Computed values

| formula | symmetry | functional | result |
|---|---|---|---|
| FeSc2TaS6 | No. 22 | r2SCAN+rVV10 | cell volume V 1565 Å³; number of atoms in the cell 80 |
| LiZn2O3 | No. 15 | MACE-MPA-0 (machine-learned potential) | conventional cell volume (48 atoms) 460.9 Å³ |
| CsLuS2 | No. 166 | SevenNet-l3i5 (machine-learned potential) | unit-cell volume (hexagonal axes, Z = 3) 338.4 Å³ |
| KBiHf2O6 | No. 38 | PW91 | unit cell volume (20 atoms) 287.9 Å³; volume per atom 14.39 Å³ |
| CrAu4 | No. 12 | HSE06 | unit cell volume 172.5 Å³; number of atoms in the cell 10 |
| L12 FePd3 | - | PBEsol | conventional cell volume (4 atoms) 56.25 Å³; volume per atom 14.06 Å³ |
| scheelite-type silver perrhenate | - | r2SCAN+rVV10 | unit cell volume 323.3 Å³; number of formula units Z 4; volume per atom 13.47 Å³ |
| ordered PbGe0.5Sn0.5 | No. 25 | PET-OMAD-S (machine-learned potential) | unit cell volume (8 atoms) 278.3 Å³ |
| Sc3MnSi3 | C2/m | PBE | volume of the unit cell (Z = 4) 481.6 Å³; volume per atom 17.20 Å³ |
| VMoNbS6 | No. 8 | rev-vdW-DF2 | cell volume (18 atoms) 320.2 Å³ |
| TiZr2TaSe8 | No. 10 | HSE06+D3(BJ) | volume of the unit cell (12 atoms) 262.5 Å³ |
| CsLiO | No. 194 | LDA | unit cell volume 96.66 Å³; number of atoms in the cell 6; volume per atom 16.11 Å³ |
| Pd5NiGeSi2 | Amm2 | MACE-MPA-0 (machine-learned potential) | cell volume (Z = 2) 257.4 Å³; volume per atom 14.30 Å³ |
| Na2ScH5 | No. 123 | r2SCAN | conventional cell volume 127.8 Å³; number of formula units Z 1 |
| Y4Pd7Pt8 | P4/m | r2SCAN | unit cell volume 329.1 Å³; number of atoms in the cell 19 |
| Hf3GeB4 | No. 187 | r2SCAN | unit-cell volume 96.72 Å³; number of atoms in the cell 8 |
| RaLuFe4O7 | P1 | r2SCAN+U | unit cell volume (Z = 1) 181.1 Å³ |
| ZnHfN2 | No. 166 | PBEsol | unit cell volume (hexagonal axes) 131.9 Å³; number of formula units Z 3 |
| Cd5Zn3S7Se | No. 160 | Stillinger-Weber (force field) | unit cell volume (hexagonal axes, 48 atoms) 1113 Å³ |
| CuAsC2O6 | No. 148 | PBEsol | unit-cell volume (hexagonal axes, 30 atoms) 305.7 Å³; volume per atom 10.19 Å³ |
| LiCa3OsO6 | R-3c | r2SCAN | unit-cell volume (hexagonal axes) 797.3 Å³; number of formula units Z 6 |
| FePdTi2 | P4/mmm | PBEsol | conventional cell volume 56.10 Å³; number of atoms in the cell 4 |
| rock salt yttrium arsenide | - | PBEsol | unit-cell volume (8 atoms) 189.9 Å³; volume per atom 23.74 Å³ |
| ScAlSi | No. 63 | r2SCAN | unit cell volume (12 atoms) 206.2 Å³ |